Calculated properties

Calculations on monolayer PtSe2 on Ir(100) with r2SCAN+rVV10 yield an energy per unit area to separate the interface into unrelaxed slabs of 1.873 J/m2, a vertical distance between the monolayer and the surface of 2.247 angstrom, a WF of the contact of 5.758 eV and a vacuum level shift on adding the 2D layer of -0.697 eV.
Calculations on monolayer BiOCl on Sn(101) with r2SCAN+rVV10 yield an energy per unit area to separate the interface into unrelaxed slabs of 0.266 J/m2, a vertical distance between the monolayer and the surface of 3.226 angstrom, a WF of the contact of 4.186 eV and a vacuum level shift on adding the 2D layer of 0.225 eV.
Calculations on single-layer GaTe supported on Ti(11-20) with r2SCAN+rVV10 (remark: the sheet didn't stay whole) yield an energy per unit area to separate the interface into unrelaxed slabs of 3.938 J/m2, a vertical distance between the monolayer and the surface of 1.519 angstrom, a WF of the contact of 3.341 eV and a vacuum level shift on adding the 2D layer of 1.400 eV.
With r2SCAN+rVV10, we obtain for single-layer WSSe (Se side down) supported on Fe(100) an energy per unit area to separate the interface into unrelaxed slabs of 0.949 J/m2, a vertical distance between the monolayer and the surface of 2.506 angstrom, a WF of the contact of 3.838 eV and a vacuum level shift on adding the 2D layer of 0.815 eV.
With r2SCAN+rVV10, we obtain for single-layer h-BN supported on TiN(110) an energy per unit area to separate the interface into unrelaxed slabs of 0.746 J/m2, a vertical distance between the monolayer and the surface of 2.659 angstrom, a WF of the contact of 3.072 eV and a vacuum level shift on adding the 2D layer of -0.452 eV.
Calculations on single-layer PtSe2 supported on Ag(110) with r2SCAN+rVV10 yield an energy per unit area to separate the interface into unrelaxed slabs of 0.900 J/m2, a vertical distance between the monolayer and the surface of 2.40 angstrom, a WF of the contact of 4.17 eV and a vacuum level shift on adding the 2D layer of 0.582 eV.
With r2SCAN+rVV10, we obtain for single-layer MoSe2 supported on Sn(100) an energy per unit area to separate the interface into unrelaxed slabs of 0.412 J/m2, a vertical distance between the monolayer and the surface of 3.303 angstrom, a WF of the contact of 4.213 eV and a vacuum level shift on adding the 2D layer of 0.302 eV.
Calculations on single-layer MoS2 supported on Cu(111) with r2SCAN+rVV10 yield an energy per unit area to separate the interface into unrelaxed slabs of 1.03 J/m2, a vertical distance between the monolayer and the surface of 2.31 angstrom, a WF of the contact of 4.92 eV and a vacuum level shift on adding the 2D layer of -0.204 eV.
With r2SCAN+rVV10, we obtain for single-layer MoTe2 supported on RhTe2 an energy per unit area to separate the interface into unrelaxed slabs of 0.364 J/m2, a vertical distance between the monolayer and the surface of 3.41 angstrom, a WF of the contact of 5.21 eV and a vacuum level shift on adding the 2D layer of -0.675 eV.
With r2SCAN+rVV10, we obtain for single-layer GaTe supported on Zn(0001) an energy per unit area to separate the interface into unrelaxed slabs of 0.332 J/m2, a vertical distance between the monolayer and the surface of 3.44 angstrom, a WF of the contact of 4.40 eV and a vacuum level shift on adding the 2D layer of -0.203 eV.
Calculations on single-layer h-BN supported on HfN(100) with r2SCAN+rVV10 yield an energy per unit area to separate the interface into unrelaxed slabs of 0.485 J/m2, a vertical distance between the monolayer and the surface of 3.145 angstrom, a WF of the contact of 2.197 eV and a vacuum level shift on adding the 2D layer of -0.454 eV.
Calculations on single-layer SnO supported on TaN(110) with r2SCAN+rVV10 (remark: the sheet didn't stay whole) yield an energy per unit area to separate the interface into unrelaxed slabs of 1.914 J/m2, a vertical distance between the monolayer and the surface of 2.488 angstrom, a WF of the contact of 4.296 eV and a vacuum level shift on adding the 2D layer of -0.395 eV.
Calculations on single-layer MoSe2 supported on TiSe2 with r2SCAN+rVV10 yield an energy per unit area to separate the interface into unrelaxed slabs of 0.287 J/m2, a vertical distance between the monolayer and the surface of 3.434 angstrom, a WF of the contact of 5.480 eV and a vacuum level shift on adding the 2D layer of -0.129 eV.
Calculations on monolayer WS2 on Ga(010) with r2SCAN+rVV10 yield an energy per unit area to separate the interface into unrelaxed slabs of 0.353 J/m2, a vertical distance between the monolayer and the surface of 3.098 angstrom and a WF of the contact of 4.803 eV.
With r2SCAN+rVV10, we obtain for single-layer HfSe2 supported on Pt3Sn(111) an energy per unit area to separate the interface into unrelaxed slabs of 0.839 J/m2, a vertical distance between the monolayer and the surface of 2.61 angstrom, a WF of the contact of 5.25 eV and a vacuum level shift on adding the 2D layer of -0.354 eV.
With r2SCAN+rVV10, we obtain for single-layer BiOI supported on Re(0001) an energy per unit area to separate the interface into unrelaxed slabs of 0.796 J/m2, a vertical distance between the monolayer and the surface of 2.688 angstrom, a WF of the contact of 5.010 eV and a vacuum level shift on adding the 2D layer of -0.863 eV.
Calculations on single-layer ZrS2 supported on Re(10-10) with r2SCAN+rVV10 (remark: the sheet didn't stay whole) yield an energy per unit area to separate the interface into unrelaxed slabs of 2.906 J/m2, a vertical distance between the monolayer and the surface of 1.604 angstrom, a WF of the contact of 4.827 eV and a vacuum level shift on adding the 2D layer of 0.409 eV.
With r2SCAN+rVV10, we obtain for single-layer α-In2Se3 (tetrahedral In down) supported on TiN(110) (remark: the sheet didn't stay whole) an energy per unit area to separate the interface into unrelaxed slabs of 2.75 J/m2, a vertical distance between the monolayer and the surface of 2.35 angstrom, a WF of the contact of 3.06 eV and a vacuum level shift on adding the 2D layer of 2.11 eV.
With r2SCAN+rVV10, we obtain for single-layer HfS2 supported on CuZn(110) an energy per unit area to separate the interface into unrelaxed slabs of 0.488 J/m2, a vertical distance between the monolayer and the surface of 2.761 angstrom, a WF of the contact of 4.776 eV and a vacuum level shift on adding the 2D layer of 0.334 eV.